DFT results

AuF₄Sc in P4/mmm by PBEsol → conventional cell volume 76.88 Å³, number of formula units Z 1